Simulation summary

Calculations on intermetallic SrRh2Ga3 [Cmcm] with r²SCAN yield an occupation n_4d per Rh atom of 8.4, a band center ε_4d − E_F of occupied Rh states of -2.65 eV, an occupation n_4s per Ga atom of 1.1, a band center ε_4s − E_F of occupied Ga states of -6.92 eV, an occupation n_4p per Ga atom of 2.2 and a band center ε_4p − E_F of occupied Ga states of -3.20 eV.
Calculations on intermetallic La3Mg2In4 [C2/m] with r²SCAN yield an elastic constant C44 of 37.9 GPa, an elastic constant C55 of 25.8 GPa, an elastic constant C66 of 42.4 GPa, an elastic constant C15 of -13.0 GPa, an elastic constant C25 of 3.3 GPa and an elastic constant C35 of -14.6 GPa.
With r2SCAN+U+rVV10, we obtain for scacchite (manganese dichloride) a separation of the two highest valence bands in the VBM spin channel of 0.00 eV.
Calculations on a missing Zn atom in zinc molybdenum oxide Zn3Mo2O9 [P21/m] (2e position (0.1, 0.25, 0.76), grown under conditions most conducive to this defect) with r2SCAN with HSE06 band edges yield an energy of formation for net charge +2 with the electron chemical potential at the VBM of 2.54 eV, an energy of formation for net charge +1 with the electron chemical potential at the VBM of 2.59 eV, an energy of formation for net charge -1 with the electron chemical potential at the VBM of 4.79 eV and an energy of formation for net charge -2 with the electron chemical potential at the VBM of 6.53 eV.
Calculations on amorphous 27.4Ta2O5·48.4ZrO2·24.2TiO2 with r2SCAN+rVV10 (remark: a learned potential made the glass) yield a mean Born charge of O of -2.54 e, a mean Born charge of Ta of 6.17 e, a mean Born charge of Ti of 4.94 e and a mean Born charge of Zr of 5.46 e.
With HSE06, we obtain for the lutetium hafnium sulfide Lu2Hf3S9 [C2/m] a theoretical bandgap energy of 2.3 eV.
With r2SCAN with HSE06 band edges, we obtain for F on O's site in Cu2WO4 [P-1] (site 2i at 0.49 0.45 0.66) a ZPL energy for hole capture by the 0 charge state of 1.40 eV, a relaxation energy for hole capture in charge state 0 of 0.40 eV, a mean phonon energy E_ph for capture of a hole by the 0 charge state of 60 meV, a PL band maximum ħω_max for radiative capture of a VBM hole in charge state 0 of 1.01 eV and a photoluminescence linewidth at room temperature for recombination of a valence-band hole with the defect in charge state 0 of 0.40 eV.
With r²SCAN, we obtain for the titanium tantalum niobium carbide TiTa2NbC4 [Pmm2] a density of electronic states g(E) within roughly 0.2 eV on either side of the Fermi level of 0.325 states/eV per atom.
With LDA, we obtain for a neutral missing Cd atom in defect chalcopyrite cadmium aluminum sulfide (35 atoms per supercell, pure elements as reference) (remark: doubtful: it includes the strain energy of another functional's geometry) a ΔE_f of 4.2 eV.
Calculations on PrSc3(BO3)4 [C2/c] with r²SCAN yield an occupation n_5d per Pr atom of 1.1, an occupied Pr 5d band centre relative to the VBM of -2.93 eV, an occupation n_3d per Sc atom of 1.1, an occupied Sc 3d band centre relative to the VBM of -3.16 eV, an occupation n_2p per B atom of 1.0 and an occupied B 2p band centre relative to the VBM of -4.39 eV.
Calculations on n-type conduction in bismuth magnesium oxide BiMgO3 [R3] with HSE06 + SOC yield a thermoelectric power at 900 K and a carrier density of 1e+18 cm⁻³ of -657 μV/K, a thermoelectric power at 900 K and a carrier density of 1e+19 cm⁻³ of -459 μV/K, a thermoelectric power at 900 K and a carrier density of 1e+20 cm⁻³ of -265 μV/K and a thermoelectric power at 900 K and a carrier density of 1e+21 cm⁻³ of -103 μV/K.
With r²SCAN, we obtain for Y3(SeO3)4F [P63] a conduction-band density-of-states effective mass of 14 m_e, a N_C (300 K) of 1.3e+21 per cm³, an energy separation to the next conduction band of 0.00 eV, an effective hole mass of 18 m_e, a m_h* (DOS) of 20 m_e and an effective density of states for holes at room temperature of 2.2e+21 per cm³.
Calculations on amorphous 75.8SiO2·24.2La2O3 with r2SCAN+rVV10 (remark: a learned potential made the glass; this method failed its lab check; its conductivities tend to be low) yield an Allen–Feldman (AF) thermal conductivity at room temperature of 0.645 W/m-K and a 300 K thermal diffusivity of 0.326 mm²/s.
Calculations on CuSnOS [P4/nmm] with r2SCAN+rVV10 yield a main component V_zz of the EFG tensor at O of 5.24 ×10²¹ V/m², an EFG asymmetry parameter η at the O site of 0.00, a magnitude of the O quadrupole coupling constant of 3.25 MHz, a highest zero-field quadrupole resonance frequency of the O nuclei of 0.974 MHz, a main component V_zz of the EFG tensor at S of -1.35 ×10²¹ V/m² and an EFG asymmetry parameter η at the S site of 0.00.
Calculations on Sn2VF8 [C2/m] with r2SCAN+U+rVV10 shifted to the HSE06 gap yield an optical absorption edge at 1 μm⁻¹ (direct transitions only) of 3.02 eV, a theoretical absorption edge offset above E_g of 0.25 eV, an optical absorption edge at 10 μm⁻¹ (direct transitions only) of 5.13 eV, a 589 nm absorption coefficient due to k-conserving transitions of 0.00 per μm and a maximum theoretical PV efficiency for a 0.5-micrometer-thick absorber (direct absorption only) of 3.7 %.
Calculations on CaCrTi(PO4)3 [R3c] (at 300 K) with r2SCAN+U yield a wavenumber below which modes carry 50% of the heat in a polycrystal with 100 nm grains of 108 cm-1 and a wavenumber below which modes carry 90% of the heat in a polycrystal with 100 nm grains of 309 cm-1.
With HISS+SOC, we obtain for Na2Li4PSb [Pmm2] (remark: without LO-TO splitting) a highest Γ-point phonon frequency of 467 cm-1.
With PET-OMat-S (machine-learned potential), we obtain for intermetallic Zr3Au5 [P4/mmm] (remark: without LO-TO splitting) a highest Γ-point phonon frequency of 177 cm-1.
Calculations on AlRu [P21/m] (on the lattice of AlCu) with HSE06 (remark: doubtful: a control may not isolate what it is meant to, or may not be quite as described) yield a density of electronic states g(E) within roughly 0.4 eV on either side of the Fermi level of 0.471 states/eV per atom.
Calculations on C18H8N2 [P21/c] with r2SCAN+rVV10 yield a nearest-neighbour bond length d(C–H) of 1.08 Å, a closest C–C contact distance of 1.22 Å and a nearest-neighbour bond length d(C–N) of 1.34 Å.
With PBEsol, we obtain for the beryllium cadmium zinc selenide BeCdZn3Se5 [Imm2] an enthalpy of formation of -0.6 eV/atom.
Calculations on intermetallic RhIr2Ga4 [I4/mmm] with r²SCAN yield an occupation n_4d per Rh atom of 8.5, a band center ε_4d − E_F of occupied Rh states of -3.15 eV, an occupation n_5d per Ir atom of 8.1, a band center ε_5d − E_F of occupied Ir states of -3.66 eV, an occupation n_4s per Ga atom of 1.0 and a band center ε_4s − E_F of occupied Ga states of -8.15 eV.
With r²SCAN, we obtain for BaPd2In9 [P6/mmm] a partial DOS of Ba 5d states at E_F per eV and Ba atom of 0.45, a partial DOS of Pd 4d states at E_F per eV and Pd atom of 0.23, a partial DOS of In 5s states at E_F per eV and In atom of 0.15 and a partial DOS of In 5p states at E_F per eV and In atom of 0.25.
With r²SCAN, we obtain for the yttrium gallium silicide YGa2Si [P4/mmm] a lightness (L*) of 86, an a* of 0.00, a b* (CIELAB color) of -1 and a CIELAB chroma of 1.